DFT results

[r2SCAN with spin–orbit coupling] TiFeNi2 (#123): orbital magnetic moment of titanium with spins along c = -0.011 μ_B, orbital moment of Ti for a-axis magnetisation = -0.008 μ_B
[DFT-PBEsol] NdCuAl3 (#107), (100)-oriented surface, 6.3 Å thick film: WF = 3.8 eV
[DFT-r2SCAN] ordered Ti3In0.5Al0.5 (#187): mean Bader effective charge QB of Ti = 0.48 e, mean Bader effective charge QB of In = -1.63 e, mean Bader effective charge QB of Al = -1.26 e
[DFT-r2SCAN] MgTaO3 (#155): net magnetic moment μ = 0.0 μ_B/atom